First-principles data

monoclinic Mg2 Ti5 in C2/m, #12
functional: PET-OMat-S (machine-learned potential)
unit cell volume: 254.8 Å³
number of formula units Z: 2

GeO2 in I41/amd
functional: LDA
unit cell volume (12 atoms): 125.5 Å³
volume per atom: 10.46 Å³

Cu2BeSiTeS3 in Pc
functional: HSE06
unit cell volume (16 atoms): 300.8 Å³
volume per atom: 18.80 Å³

orthorhombic Cd1 Hg3 S2 Se1 Te1 in Amm2, #38
functional: r2SCAN
unit cell volume: 466.3 Å³
number of atoms in the cell: 16

orthorhombic Nb3 O9 Pb2 Sn1 in Cmmm, #65
functional: PET-OMAD-S (machine-learned potential)
unit cell volume (Z = 2): 395.3 Å³

monoclinic Bi3 S1 Sc6 Te2 in C2/m, #12
functional: PET-MAD-S 1.6 (machine-learned potential)
unit cell volume: 594.7 Å³
number of formula units Z: 2

rhombohedral Ge1 In2 S5 Sn1 in R3m, #160
functional: optB88-vdW
unit cell volume (hexagonal axes, 27 atoms): 638.8 Å³

rhombohedral Ni3 Ru1 Si5 V3 in R3m, #160
functional: PBEsol
unit cell volume (hexagonal axes, Z = 3): 494.1 Å³